Simulation summary

With r2SCAN shifted to the HSE06 gap, we obtain for MgCd2O3 [Cmc2_1] a calculated onset energy in excess of the band gap E_g of 0.02 eV, a photon energy at which the direct absorption coefficient reaches 10 μm⁻¹ of 2.90 eV, an optical absorption coefficient for vertical transitions at a wavelength of 589 nm of 0.00 per μm and an ideal solar cell efficiency for a 0.5 μm thick absorber with direct absorption only of 16.4 %. With r2SCAN shifted to the HSE06 gap, we obtain for CaNbSi2O7 [C2] a calculated onset energy in excess of the band gap E_g of 0.17 eV, a photon energy at which the direct absorption coefficient reaches 10 μm⁻¹ of 2.33 eV, an optical absorption coefficient for vertical transitions at a wavelength of 589 nm of 0.00 per μm and an ideal solar cell efficiency for a 0.5 μm thick absorber with direct absorption only of 8.1 %. With r2SCAN shifted to the HSE06 gap, we obtain for Na3NiRh3S8 [R-3m] a calculated onset energy in excess of the band gap E_g of 0.02 eV, a photon energy at which the direct absorption coefficient reaches 10 μm⁻¹ of 1.91 eV, an optical absorption coefficient for vertical transitions at a wavelength of 589 nm of 18 per μm and an ideal solar cell efficiency for a 0.5 μm thick absorber with direct absorption only of 32.1 %. With r2SCAN shifted to the HSE06 gap, we obtain for Cs2CaTa6Cl18 [R-3] a calculated onset energy in excess of the band gap E_g of 0.01 eV, a photon energy at which the direct absorption coefficient reaches 10 μm⁻¹ of 2.02 eV, an optical absorption coefficient for vertical transitions at a wavelength of 589 nm of 43 per μm and an ideal solar cell efficiency for a 0.5 μm thick absorber with direct absorption only of 11.6 %. Calculations on cadmium telluride [Pnma] with r2SCAN+rVV10 shifted to the HSE06 gap yield a calculated onset energy in excess of the band gap E_g of 0.55 eV, a photon energy at which the direct absorption coefficient reaches 10 μm⁻¹ of 2.39 eV, an optical absorption coefficient for vertical transitions at a wavelength of 589 nm of 5.5 per μm and an ideal solar cell efficiency for a 0.5 μm thick absorber with direct absorption only of 17.7 %. With r2SCAN+U shifted to the HSE06 gap, we obtain for NaWF6 [C2/m] a calculated onset energy in excess of the band gap E_g of 4.01 eV, a photon energy at which the direct absorption coefficient reaches 10 μm⁻¹ of 6.39 eV, an optical absorption coefficient for vertical transitions at a wavelength of 589 nm of 0.00 per μm and an ideal solar cell efficiency for a 0.5 μm thick absorber with direct absorption only of 1.1 %. Calculations on YVS4 [P-1] with r2SCAN+rVV10 shifted to the HSE06 gap yield a calculated onset energy in excess of the band gap E_g of 0.22 eV, a photon energy at which the direct absorption coefficient reaches 10 μm⁻¹ of 2.72 eV, an optical absorption coefficient for vertical transitions at a wavelength of 589 nm of 0.00 per μm and an ideal solar cell efficiency for a 0.5 μm thick absorber with direct absorption only of 12.2 %. Calculations on AgHg2I [R3m] with r2SCAN+rVV10 shifted to the HSE06 gap yield a calculated onset energy in excess of the band gap E_g of 0.26 eV, a photon energy at which the direct absorption coefficient reaches 10 μm⁻¹ of 1.69 eV, an optical absorption coefficient for vertical transitions at a wavelength of 589 nm of 28 per μm and an ideal solar cell efficiency for a 0.5 μm thick absorber with direct absorption only of 14.5 %. Calculations on K2Au2UTe4 [C2/m] with r2SCAN+rVV10 shifted to the HSE06 gap yield a calculated onset energy in excess of the band gap E_g of 0.34 eV, a photon energy at which the direct absorption coefficient reaches 10 μm⁻¹ of 1.80 eV, an optical absorption coefficient for vertical transitions at a wavelength of 589 nm of 16 per μm and an ideal solar cell efficiency for a 0.5 μm thick absorber with direct absorption only of 23.1 %. With r2SCAN+rVV10 shifted to the HSE06 gap, we obtain for Tl5Ag3(P2S6)2 [C2/c] a calculated onset energy in excess of the band gap E_g of 0.23 eV, a photon energy at which the direct absorption coefficient reaches 10 μm⁻¹ of 3.41 eV, an optical absorption coefficient for vertical transitions at a wavelength of 589 nm of 0.00 per μm and an ideal solar cell efficiency for a 0.5 μm thick absorber with direct absorption only of 7.5 %. With r2SCAN+U shifted to the HSE06 gap, we obtain for Mg14CrVO16 [Pmmm] a calculated onset energy in excess of the band gap E_g of 0.36 eV, a photon energy at which the direct absorption coefficient reaches 10 μm⁻¹ of 5.18 eV, an optical absorption coefficient for vertical transitions at a wavelength of 589 nm of 0.00 per μm and an ideal solar cell efficiency for a 0.5 μm thick absorber with direct absorption only of 3.1 %. Calculations on Cs4US5 [I4] with r2SCAN+rVV10 shifted to the HSE06 gap yield a calculated onset energy in excess of the band gap E_g of 0.28 eV, a photon energy at which the direct absorption coefficient reaches 10 μm⁻¹ of 2.56 eV, an optical absorption coefficient for vertical transitions at a wavelength of 589 nm of 0.00 per μm and an ideal solar cell efficiency for a 0.5 μm thick absorber with direct absorption only of 9.6 %. Calculations on Sr2MgSbAs [Cmc2_1] with r2SCAN+rVV10 shifted to the HSE06 gap yield a calculated onset energy in excess of the band gap E_g of 0.13 eV, a photon energy at which the direct absorption coefficient reaches 10 μm⁻¹ of 2.44 eV, an optical absorption coefficient for vertical transitions at a wavelength of 589 nm of 6.2 per μm and an ideal solar cell efficiency for a 0.5 μm thick absorber with direct absorption only of 26.7 %. With r2SCAN shifted to the HSE06 gap, we obtain for CsNaCd3O4 [Cm] a calculated onset energy in excess of the band gap E_g of 0.04 eV, a photon energy at which the direct absorption coefficient reaches 10 μm⁻¹ of 2.76 eV, an optical absorption coefficient for vertical transitions at a wavelength of 589 nm of 2.5 per μm and an ideal solar cell efficiency for a 0.5 μm thick absorber with direct absorption only of 21.8 %. Calculations on CaYCuTe2S [Cmcm] with r2SCAN shifted to the HSE06 gap yield a calculated onset energy in excess of the band gap E_g of 0.63 eV, a photon energy at which the direct absorption coefficient reaches 10 μm⁻¹ of 2.88 eV, an optical absorption coefficient for vertical transitions at a wavelength of 589 nm of 3.6 per μm and an ideal solar cell efficiency for a 0.5 μm thick absorber with direct absorption only of 15.4 %. Calculations on BaYAgSeS2 [Cmcm] with r2SCAN+rVV10 shifted to the HSE06 gap yield a calculated onset energy in excess of the band gap E_g of 0.69 eV, a photon energy at which the direct absorption coefficient reaches 10 μm⁻¹ of 3.87 eV, an optical absorption coefficient for vertical transitions at a wavelength of 589 nm of 0.00 per μm and an ideal solar cell efficiency for a 0.5 μm thick absorber with direct absorption only of 6.4 %.